Calculated properties

Sr(SCN)<sub>2</sub> (No. 15), N<sub>S</sub>, Δμ from equilibrium with the host's decomposition products by r²SCAN with HSE06 band edges -> defect formation energy at mid-gap 1.14 eV
MgMnSi<sub>2</sub>O<sub>6</sub> (No. 15) by r²SCAN+U -> Mg rms displacement from equilibrium along a, ⟨u_a²⟩^(1/2), at 298 K 0.099 Å, root mean square displacement (RMSD) of Mg along the crystallographic b axis at 298 K 0.095 Å, rms displacement of Mg along c at 298 K 0.076 Å, Mn rms displacement from equilibrium along a, ⟨u_a²⟩^(1/2), at 298 K 0.082 Å, root mean square displacement (RMSD) of Mn along the crystallographic b axis at 298 K 0.081 Å, rms displacement of Mn along c at 298 K 0.070 Å
C8H8ClN3S (P-1) by r²SCAN+rVV10 -> elastic constant C<sub>24</sub> 0.5 GPa, elastic constant C<sub>25</sub> 2.0 GPa, elastic constant C<sub>26</sub> -2.6 GPa, elastic constant C<sub>34</sub> -0.4 GPa, elastic constant C<sub>35</sub> -17.6 GPa, elastic constant C<sub>36</sub> -1.3 GPa
CsAgMoBr<sub>6</sub> (No. 5) by r²SCAN+U+rVV10 -> energy above the convex hull 91 meV atom⁻¹, ρ 4.09 g cm⁻³